First-principles data

(301)-oriented DyV2Ga4 surface (I4/mmm) | r2SCAN | work function φ: 3.9 eV
K2CdO(O2) (Cc) | HSE06 | calculated Eg (direct): 2.97 eV | calculated band gap including spin-orbit coupling: 2.97 eV
Zn3CoAl8O16 (P-4m2) | r2SCAN+U and HSE06 | largest thickness-shear coupling k²: 0.0 % | largest effective e31 of a substrate-clamped film: 0.01 C/m² | maximum energy harvesting figure of merit: 0 GPa
Pr2OSe2 (P2_1/c) | r2SCAN (remark: 4f levels left out) | ΔE_hull: 5 meV atom⁻¹ | crystal density: 6.29 g cm⁻³
Mo2RuSe4 (P-1), Te-for-Se substitution (site 4 of 4), 1 in 16 | PET-MAD-S 1.6 (machine-learned potential) | energy of substitution: 0.6 eV
BaSrNi2Zn2Ge4 (C222) | PBEsol | formation energy: -0.4 eV per atom
powellite (CaMoO4), Ca-on-Mo antisite | r2SCAN with HSE06 band edges | spectral width of the emission at room temperature (h⁺ capture, initial q = -2): 0.59 eV
MgSiB (R3m) | r2SCAN | interband part of Im ε(ω) at a photon energy of 3 eV: 12 | interband part of Im ε(ω) at a photon energy of 5 eV: 15